Computed values

tetragonal AgGaS2, Si-for-Ga substitution, at the chemical potential limit most favorable to the defect by r²SCAN with HSE06 band edges => midgap formation energy 0.38 eV
Ca4O20Si4Sn3Ti in #2 by r2SCAN => Froehlich coupling parameter of the electron polaron 17.9, mean energy of the longitudinal polar phonons 59 meV
La8PdZn2 in #12 by r2SCAN (remark: metallic, and in good metals electrons carry most of the heat) => Pugh's ductility index (B/G) 2.95, longitudinal elastic wave velocity (vl) 2.84 km s⁻¹, S-wave velocity VS 1.37 km s⁻¹, average sound speed v_avg 1.54 km s⁻¹, TD 147 K, κ_min 0.32 W m⁻¹ K⁻¹
Cu4Ge3O12Si in #25 by r²SCAN+rVV10 and HSE06 => elastic stiffness constant C44 26.0 GPa, elastic stiffness constant C55 30.2 GPa, elastic stiffness constant C66 40.2 GPa
BaPdZn in #187 by r2SCAN => hyperbolic spectral bandwidth Δ(ħω) 0.04 eV, mean imaginary part of the interband dielectric function from 800 to 2500 nm 25
N11P6Rb3 in #213 by r2SCAN => electric field gradient Vzz at P 4.73 ×10²¹ V/m², asymmetry parameter η of the P EFG tensor 0.73
Cr2InO8Tl in #12 by r2SCAN => effective hole mass along the crystallographic c axis 0.91 m0, hole effective mass along [010] 20 m0, mh* (⊥ bc plane) 44 m0
FeGa2S4 in #82 by HSE06 => ε∞ 5.57, RI 2.36, birefringence δ 0.057, below-gap reflectance 0.164, electronic polarisability 21.4 Å³ per formula unit
AsPt2 in #12 by r2SCAN => calculated fundamental gap including spin–orbit effects 0.00 eV
PrTeCl in P4/nmm by r²SCAN+SOC (remark: The undoped crystal's own electrons and holes change the coefficient by 10 μV/K or more up to 10¹⁸ per cm³ at 600 K and up to 10¹⁹ at 900 K, and the second set's often at heavier doping and lower temperature too. Those values hang on the gap, and on giving electrons and holes the same relaxation time. r2SCAN usually makes a gap too narrow. In the DFT code and without spin-orbit coupling, HSE06 gives these bands a gap of 1.01 eV) => Seebeck coefficient α at 300 K without doping 28 μV/K, Seebeck coefficient α at 600 K without doping -31 μV/K, Seebeck coefficient α at 900 K without doping -54 μV/K
CuIrNi in #63 by HSE06 => calculated bandgap 0.00 eV
La2Pm3PuN6 in C2/m by r2SCAN => density of states at the Fermi level with spin-orbit coupling 0.30 per eV per atom
CdHg2SeTe2 in #156 by PBE0 => calculated bandgap 0.66 eV
Se6TiZr2 in #164, neutral Se-site vacancy (site 3 of 3), 36-atom supercell, elemental reference states by LDA (remark: doubtful: it includes the strain energy of another functional's geometry) => formation enthalpy 3.41 eV
Mn2Te3O8 in C2/c by r²SCAN+U and HSE06 => max. polar LO freq. 768 cm^-1
AgIrO6Pt in #163 by r2SCAN => 4d-projected local density of states at the Fermi level per eV per silver atom 0.47, 5d-projected local density of states at the Fermi level per eV per platinum atom 0.38, 5d-projected local density of states at the Fermi level per eV per iridium atom 0.55, 2p-projected local density of states at the Fermi level per eV per oxygen atom 0.25
Ag4Ge2HgS7 in #9, F-for-S substitution, position 4a, x/a = 0.39, y/b = 0.19, z/c = 0.61 by HSE06 (remark: further charges may be stable) => transition level (+/-) above Ev 1.58 eV, transition level (+/-) below Ec 0.04 eV
AsO4Tl3 in #173 by MACE-MPA-0 (machine-learned potential) => formation enthalpy -1.22 eV per atom
Mg4Ga5 in C2/m by r2SCAN => mean Bader charge on magnesium atoms 1.51 e, mean Bader charge on gallium atoms -1.21 e
La4N2SSe2 in #12 by HSE06+SOC => ni at 900 K 6.3e+15 cm^-3
Cl9HgMg2Rb3 in #164 by r²SCAN+rVV10 shifted to the HSE06 gap => long-wavelength refractive index 1.74, ε∞ 3.03, 589 nm refractive index 1.77, Δn(λ → ∞) 0.001, double refraction for 589 nm light 0.000, V-number 32
Ca2In2NSr2 in #141 by r2SCAN => L* (CIELAB colour) 73, a* 1, color parameter b* -2, C* 3
Cl5La2 in #11 by r²SCAN+rVV10 (remark: without LO-TO splitting) => ω_max(Γ) 245 cm^-1
BCaN3Sr2 in #123 by perturbation theory (r²SCAN) => ion-clamped dielectric constant passed to AMSET 5.0
Ga3PtRu2 in #65 by r2SCAN => calculated bandgap 0.00 eV
AlB3N4 in #38 by HSE06+BSE => binding energy Eb of the lowest-energy direct exciton 0.411 eV, refractive index n at 589 nm with electron-hole interaction 2.114
Cs4Np3Se8Th in #166 by r²SCAN+rVV10 => plasma energy ħω_p 1.49 eV, RMS Fermi velocity 2.89 ×10⁵ m/s, resistivity–mean free path product (ρλ) 68.5 ×10⁻¹⁶ Ω m², ωp,min 1.17 eV, ħω_p (max) 1.62 eV, figure of merit ρλ along the optimal transport axis 59.4 ×10⁻¹⁶ Ω m²
CuGaMnS3 in #122 by r2SCAN => magnetic moment 0.00 μB/atom
F9Na2PuRb3 in #164 by r²SCAN+U => calculated bandgap 2.03 eV
AlMg6O8 in #225 by r2SCAN => nearest-neighbour bond length d(Al–O) 1.91 Å, nearest-neighbour bond length d(Mg–O) 2.09 Å
ThTa2O7 in C2/m by r2SCAN => elastic stiffness constant C44 52.1 GPa, elastic stiffness constant C55 75.1 GPa, elastic stiffness constant C66 46.0 GPa, elastic stiffness constant C15 -3.0 GPa, elastic stiffness constant C25 -9.5 GPa, elastic stiffness constant C35 -38.1 GPa
SrCa5S6 in C2/m, (010) surface, 18.1 Å film by HISS => calculated bandgap 3.41 eV